Simulation summary

MnNiO6Tl2 in R3, No. 146, transition: Curie; r2SCAN+U fit to orders, Monte Carlo; Curie temperature from energy mapping 144 K